## Na2Hg [I4/mcm, tetragonal]
revPBE results
unit cell volume (Z = 4): 348.2 Å³

## MgMoO3(SeO3) [P63]
r2SCAN+U results
volume of the unit cell: 258.3 Å³
number of atoms in the cell: 18
volume per atom: 14.35 Å³

## TiAl [P-3m1, trigonal]
EAM (force field) results
remark: doubtful: it relaxed to a cell whose proportions differ from the given one's by over 8%
unit cell volume: 70.65 Å³
number of atoms in the cell: 4

## HfTi4Ni15 [P4/m]
BEEF-vdW results
volume of the conventional unit cell: 243.8 Å³
number of formula units Z: 1
volume per atom: 12.19 Å³

## LaAu [Pnma, orthorhombic]
PBE results
volume of the unit cell (8 atoms): 223.3 Å³

## Al2Ga2AsSb3 [Pmm2]
LDA results
volume of the conventional unit cell: 212.4 Å³
number of atoms in the cell: 8
volume per atom: 26.55 Å³

## Fr3NbTeS3 [R3m, rhombohedral]
r2SCAN+rVV10 results
cell volume (hexagonal axes): 951.4 Å³
number of formula units Z: 3

## SnGeSi2O8 [P1, triclinic]
PW91 results
unit cell volume: 178.5 Å³
number of formula units Z: 1
volume per atom: 14.87 Å³

## RbBrF6 [R-3m, rhombohedral]
LDA results
cell volume V (hexagonal axes, Z = 3): 335.6 Å³

## Zr4IrRhCo2 [Amm2, orthorhombic]
BEEF-vdW results
unit-cell volume (Z = 2): 282.2 Å³
volume per atom: 17.64 Å³

## VGa3 [I4/mmm]
r2SCAN+rVV10 results
volume of the conventional unit cell (Z = 2): 113.9 Å³

## Os5Ir [Amm2, orthorhombic]
PBEsol results
unit cell volume (12 atoms): 166.9 Å³
volume per atom: 13.91 Å³

## RhPt4 [R-3m, rhombohedral]
PBEsol results
unit cell volume (hexagonal axes, 15 atoms): 221.1 Å³

## ZnZrO2Se [P4/mmm, tetragonal]
LDA results
volume of the conventional unit cell: 86.84 Å³
number of formula units Z: 1

## MgFeGe [P4/nmm, tetragonal]
r2SCAN results
volume of the unit cell (6 atoms): 96.12 Å³

## CaLi2ZrS4 [Pc, monoclinic]
SevenNet-l3i5 (machine-learned potential) results
cell volume: 318.5 Å³
number of atoms in the cell: 16
volume per atom: 19.90 Å³

## MnP-type NiSi
PBEsol results
unit-cell volume: 94.45 Å³
number of formula units Z: 4

## LaThN2Br [P3m1, trigonal]
r2SCAN results
unit cell volume (Z = 1): 110.3 Å³
volume per atom: 22.06 Å³

## CdHgSTe [Cm]
PBEsol results
volume of the unit cell: 469.8 Å³
number of atoms in the cell: 16

## FrRuF6 [R-3]
HSE06 results
volume of the unit cell (hexagonal axes): 490.4 Å³
number of atoms in the cell: 24

## SnSiO4 [P21, monoclinic]
PBEsol results
cell volume V: 176.3 Å³
number of atoms in the cell: 12
volume per atom: 14.69 Å³

## In6Si5 [R-3c]
r2SCAN+D3(BJ)-ATM results
volume of the unit cell (hexagonal axes, Z = 6): 1559 Å³

## Co2NiPt [P4/mmm, tetragonal]
r2SCAN results
volume of the conventional unit cell: 48.40 Å³
number of atoms in the cell: 4
volume per atom: 12.10 Å³

## CdSbO2Cl [P21/m]
r2SCAN results
cell volume V: 181.5 Å³
number of atoms in the cell: 10

## MgCu2SiSe4 [I-42m, tetragonal]
BEEF-vdW results
unit cell volume (16 atoms): 368.8 Å³

## BeSiB2P4 [I-4, tetragonal]
PBE results
volume of the unit cell (Z = 2): 225.9 Å³

## TiPdSi2 [P21/m]
r2SCAN results
volume of the unit cell: 119.8 Å³
number of atoms in the cell: 8

## Ti2Ta2N3 [I4/mmm, tetragonal]
PET-OMat-S (machine-learned potential) results
volume of the conventional unit cell: 159.1 Å³
number of atoms in the cell: 14

## Fe2CoNi4 [R3m, rhombohedral]
r2SCAN results
conventional cell volume (hexagonal axes, 21 atoms): 229.6 Å³

## Mn [R-3m, rhombohedral]
PBEsol results
conventional cell volume (hexagonal axes, 9 atoms): 92.94 Å³

## LaSc2N3 [P-3m1, trigonal]
r2SCAN results
unit cell volume: 81.32 Å³
number of formula units Z: 1
volume per atom: 13.55 Å³

## AlN [F-43m]
LDA results
unit cell volume: 81.84 Å³
number of formula units Z: 4